Calculated properties

| Crystal | Space group | Case | Theory | Remark | Result |
|---|---|---|---|---|---|
| antifluorite dimagnesium carbide | - | point defect Co_{Mg}, 1 in 32 | HSE06 | - | theoretical maximum gap around the Fermi energy 1.215 eV; theoretical ε(lowest unoccupied) − ε(highest occupied) 1.215 eV; total spin moment ms of the cell 3 μB; maximum spin magnetic moment on a single atom 2.476 μB |
| CdSiN₂(100) slab | Pna2₁ | - | DD-RSH-CAM, as a correction to r2SCAN | - | surface ionisation energy (DD-RSH-CAM) 6.23 eV; surface EA (DD-RSH-CAM) 2.98 eV |
| Ta₂O₅(110) grown on Zn₃P₂(101) | - | - | r2SCAN+rVV10 | - | ideal work of separation 1.10 J/m^2; minimum distance across the interface d_min 1.97 Å; interface dipole -0.37 eV |
| MgSnO3 | R3c | holes | r2SCAN + SOC | - | Seebeck coefficient at 600 K and a carrier concentration of 1e+18 cm⁻³ 850 μV/K; Seebeck coefficient at 600 K and a carrier concentration of 1e+19 cm⁻³ 652 μV/K; Seebeck coefficient at 600 K and a carrier concentration of 1e+20 cm⁻³ 454 μV/K; Seebeck coefficient at 600 K and a carrier concentration of 1e+21 cm⁻³ 259 μV/K |
| Ba₂Au₂SnAs | P6̄m2 | - | r2SCAN | - | L* value 71; CIE a* 2; color parameter b* 5; chroma in the CIE L*a*b* colour space 6 |
| lithium peroxide | P6̄2m | - | r2SCAN shifted to the HSE06 gap | - | refractive index at 589 nm (E ⊥ c) 1.51; index of refraction for c-polarized light (589 nm) 1.88 |
| RhSiSe | Pbca | - | r2SCAN+rVV10 with the gap of HSE06, with independent particles | - | Im(ñ) of the film at 365 nm 1.68; n (film, λ = 365 nm) 4.25 |
| Ba₂AlBiO₆ | Fm3̄m | - | r2SCAN | - | volume per atom 13.4 Å³/atom |
| Zr₂N₂Se | P6₃/mmc | - | strained cells' levels (r2SCAN, without spin-orbit coupling) | - | valence-band deformation potential 0.8 eV |
| Y₂MoWO₈ | C2 | - | PBEsol | - | volume per atom 11.9 Å³/atom |
| Ca₂LuSe₃ | P3̄m1 | - | r2SCAN | - | 5d-projected electron count per Lu site in the occupied bands 2.2; 4f-projected electron count per Lu site in the occupied bands 14; Lu 4f-band center vs. EF (occupied states) -6.66 eV; 4p-projected electron count per Se site in the occupied bands 5.1; Se 4p-band center vs. EF (occupied states) -4.80 eV |
| LaNiCuAl5 | Imm2 | - | r2SCAN | - | ε2^inter(3 eV) 17; ε2^inter(5 eV) 8.1 |
| Be₅TiN₄ | R3m | - | r2SCAN | - | net spin moment 0.00 μ_B/atom |
| CuAgZnSnS4 | I-4 | - | HSE06 | - | maximum zone-centre vibrational frequency of the computational cell 340.5 cm^-1; mixing energy relative to Cu₂ZnSnS₄ and Ag₂ZnSnS₄ in the I4̄ structure 11.93 meV/atom |
| Sr₂BaCd | P4mm | - | SevenNet-0 (machine-learned potential) | - | volume per atom 46.4 Å³/atom |
| Ru(0001) grown on MoSe₂(0001) | - | - | r2SCAN+rVV10 | - | minimum distance across the interface d_min 2.48 Å; interface dipole 0.44 eV |
| FeV₃O₈ | Cm | - | r2SCAN+U | - | elastic constant C11 248 GPa; elastic constant C12 100 GPa; elastic constant C13 95.5 GPa; elastic constant C22 309 GPa; elastic constant C23 97.6 GPa; elastic constant C33 258 GPa |
| calcium indate | Pnma | - | r2SCAN | - | rms displacement of O along the a axis at 298 K 0.089 Å; square root of the b-axis mean-square displacement of O at 298 K 0.074 Å; 298 K rms displacement ⟨u_c²⟩^(1/2) of oxygen atoms 0.078 Å |
| K₄Er₃ScO₈ | R3̄m | point defect F_{O}, site 18h at 0.16 0.84 0.56 | r2SCAN with HSE06 band edges | further charges may be stable; 4f levels left out | transition level ε(+/0) measured from the VBM 4.76 eV; transition level ε(+/0) measured down from the CBM 0.74 eV |
| Ru₆GaAl₅ | Immm | - | r2SCAN | - | principal component of the electric field gradient at the gallium site 0.19 ×10²¹ V/m²; Ga quadrupolar asymmetry parameter ηQ 0.33; Ga quadrupolar coupling constant CQ (absolute value) 0.806 MHz; max. NQR freq. (Ga) 0.410 MHz |
| ZnCd₂Te₃ | Cmc2₁ | - | r2SCAN | - | volume per atom 32.9 Å³/atom |
| SrAg₂Au | R3m | - | r2SCAN | - | worst-axis ρ0λ 28.0 ×10⁻¹⁶ Ω m² |
| CaPdPt₃B | P6/mmm | - | r2SCAN | - | minimum Pt–B interatomic distance 2.18 Å; minimum Pd–Pt interatomic distance 2.77 Å; minimum Ca–Pt interatomic distance 3.11 Å; minimum Ca–Pd interatomic distance 3.14 Å |
| pirquitasite (silver zinc tin sulfide) | I4̄ | - | r2SCAN | - | vibrational frequency with the highest IR intensity 272 cm^-1; IR intensity of the most intense mode 607 km/mol; total IR intensity 1943 km/mol; highest polar longitudinal optical phonon frequency 362 cm^-1 |